Simulation summary

compound	space group	system	functional	remark	result	measured
RuAg3	P-6m2	fixed RuRh3 cell	DFT-r2SCAN	-	density of states N(E) averaged over approximately E_F ± 0.2 eV 0.442 states/eV per atom; average v_F 7.129 10⁵ m/s; spin polarisation near the Fermi level -29.56 %	-
Ti3O5	C2/m	-	r2SCAN+U	-	convex hull distance ΔE_hull 24 meV/atom; mass per unit volume 4.13 g/cm^3	density = 4.24 g/cm³ (monoclinic, theoretical density)
Cs2BaCeSe4	P2/m	-	r2SCAN+SOC	-	spin splitting ΔE_VB 0.00 meV; spin-splitting parameter α of the valence band 0.00 eV Å; conduction-electron spin splitting 0.00 meV; conduction band spin splitting parameter α_c 0.00 eV Å	-
Sc8Zr2ZnIn	I4/mmm	-	DFT-PBEsol	-	lowest zone-center optical phonon frequency (negative if imaginary) 70.76 cm^-1	-
Hf4N	Pm-3m	-1.5% uniaxial strain along [001]	DFT-PBEsol	-	lowest zone-center optical phonon frequency (negative if imaginary) 119.4 cm^-1	-
CuInSn2O6	R3	-	DFT-PBEsol	-	volume 12 Å³/atom	-
Ti10CrSb5	I422	-	DFT-r2SCAN	-	principal EFG component V_zz at the Cr site 2.08 ×10²¹ V/m²; EFG asymmetry parameter η at the Cr site 0.00; Cr NQCC (absolute value) 7.56 MHz; highest nuclear quadrupole resonance frequency of chromium 3.78 MHz	-
Hg3(BH4)2Te2	P1	-	r2SCAN+rVV10	-	mass per unit volume 6.24 g/cm^3; formation energy with respect to competing phases 97 meV/atom; cohesive energy E_c 2.54 eV per atom	-
Ni6AlAs	P4/mmm	-	DFT-r2SCAN	-	magnetic moment per atom 0.0 Bohr magnetons per atom	-
KPbBiSe3	P21/m	-	r2SCAN+SOC	-	spin splitting ΔE_VB 0.00 meV; spin-splitting parameter α of the valence band 0.00 eV Å; conduction-electron spin splitting 0.00 meV; conduction band spin splitting parameter α_c 0.00 eV Å	-
FrSiON	Cmce	(010) facet	band alignment in G0W0 (on r2SCAN's bands)	-	IP (G0W0, most stable surface) 3.35 eV; surface electron affinity from one-shot GW -0.33 eV	-
HfTiZn	P4/mmm	-	DFT-r2SCAN	-	R(450 nm) 55 %; R(550 nm) 59 %; R(633 nm) 55 %; R(650 nm) 53 %	-
Mn2WO5	Immm	-	r2SCAN+U	-	calculated E_gap 2.0 eV	-
1:2 ordered perovskite Ba3CoTa2O9	-	-	DFT-r2SCAN	-	enthalpy of formation -3.0 eV per atom	-
amorphous Ca0.68Ti0.2La0.12	-	-	DFT-r2SCAN	a learned potential made the glass; the alloy has partly unmixed; some cells are partly ordered; this method failed its lab check	thermal conductivity κ at 100 K 2.00 W/mK; thermal conductivity κ at 150 K 2.87 W/mK; thermal conductivity κ at 200 K 3.72 W/mK; thermal conductivity κ at 250 K 4.57 W/mK; thermal conductivity κ at 400 K 7.12 W/mK; thermal conductivity κ at 500 K 8.80 W/mK	-
C20H20AsF6O4S12	P-1	P = 2 GPa	r2SCAN+D3(BJ)	-	density of states N(E) averaged over approximately E_F ± 0.4 eV 0.065 states/eV per atom	-